Computed values

According to r2SCAN+SOC, HgZnS2 (P-4m2) (remark: The undoped crystal's own electrons and holes change the coefficient by 10 μV/K or more up to 10¹⁸ per cm³ at 900 K, and the second set's often at heavier doping and lower temperature too. Those values hang on the gap, and on giving electrons and holes the same relaxation time. r2SCAN usually makes a gap too narrow. HSE06 gives these bands a gap of 1.54 eV) has an intrinsic charge-carrier density (n_i, 600 K) of 3e+15 cm^-3 and an intrinsic charge-carrier density (n_i, 900 K) of 1.1e+17 cm^-3.
According to HSE06+SOC, orthorhombic BaCuLaSe3 (Cmcm) has an intrinsic charge-carrier density (n_i, 900 K) of 6.7e+14 cm^-3.